Calculated properties

crystal	symmetry	theory	result
Ca3Ni2Zn2Sb4	P-3m1	r²SCAN	electrons per atom (filled shells, Sb 5p) 4.6; band centre from the Fermi level (filled shells, Sb 5p) -2.63 eV
intermetallic HfCuAl2	Cmcm	r²SCAN	electrons per atom (filled shells, Hf 5d) 3.2; band centre from the Fermi level (filled shells, Hf 5d) -2.28 eV; electrons per atom (filled shells, Cu 3d) 9.7; band centre from the Fermi level (filled shells, Cu 3d) -4.16 eV; electrons per atom (filled shells, Al 3p) 2.4; band centre from the Fermi level (filled shells, Al 3p) -3.53 eV
holmium platinum arsenide (HoPtAs)	P63/mmc	r²SCAN	electrons per atom (filled shells, Ho 5d) 2.1; band centre from the Fermi level (filled shells, Ho 5d) -3.31 eV; electrons per atom (filled shells, Pt 5d) 8.9; band centre from the Fermi level (filled shells, Pt 5d) -3.78 eV; electrons per atom (filled shells, As 4s) 1.5; band centre from the Fermi level (filled shells, As 4s) -12.05 eV
intermetallic Ti2Pt3Zn	C2/m	r²SCAN	electrons per atom (filled shells, Ti 3d) 2.9; band centre from the Fermi level (filled shells, Ti 3d) -2.46 eV; electrons per atom (filled shells, Pt 5d) 9.0; band centre from the Fermi level (filled shells, Pt 5d) -4.21 eV; electrons per atom (filled shells, Zn 3d) 10; band centre from the Fermi level (filled shells, Zn 3d) -7.72 eV
sodium zinc fluoride (NaZnF4)	P21/c	r²SCAN	electrons per atom (filled shells, Zn 3d) 9.6; band centre from the valence band top (filled shells, Zn 3d) -4.43 eV; electrons per atom (filled shells, F 2p) 5.7; band centre from the valence band top (filled shells, F 2p) -1.47 eV
Cs2CoP4O12	P21/c	r2SCAN+U	electrons per atom (filled shells, O 2p) 5.0; band centre from the valence band top (filled shells, O 2p) -3.83 eV
Cu2CoGeSe4	Pmn21	r²SCAN	electrons per atom (filled shells, Ge 4p) 2.2; electrons per atom (filled shells, Se 4p) 4.7; band centre from the valence band top (filled shells, Se 4p) -3.81 eV
titanium telluride (Ti5Te4)	I4/m	r²SCAN	electrons per atom (filled shells, Ti 3d) 3.0; band centre from the Fermi level (filled shells, Ti 3d) -1.50 eV; electrons per atom (filled shells, Te 5s) 1.7; band centre from the Fermi level (filled shells, Te 5s) -12.13 eV; electrons per atom (filled shells, Te 5p) 4.5; band centre from the Fermi level (filled shells, Te 5p) -3.83 eV